First-principles data

Mo₃Se₄ (R3̄) | r2SCAN | spectral reflectance R(λ) at 450 nm 37 % | spectral reflectance R(λ) at 550 nm 38 % | spectral reflectance R(λ) at 633 nm 42 % | spectral reflectance R(λ) at 650 nm 42 %
ErPtAl (Pnma) | r2SCAN | spectral reflectance R(λ) at 450 nm 50 % | spectral reflectance R(λ) at 550 nm 50 % | spectral reflectance R(λ) at 633 nm 56 % | spectral reflectance R(λ) at 650 nm 57 %
Mg₃Pd₃In₂ (Immm) | r2SCAN | spectral reflectance R(λ) at 450 nm 68 % | spectral reflectance R(λ) at 550 nm 72 % | spectral reflectance R(λ) at 633 nm 75 % | spectral reflectance R(λ) at 650 nm 75 %
Hf₂RhAu (C2/m) | r2SCAN | spectral reflectance R(λ) at 450 nm 43 % | spectral reflectance R(λ) at 550 nm 52 % | spectral reflectance R(λ) at 633 nm 56 % | spectral reflectance R(λ) at 650 nm 57 %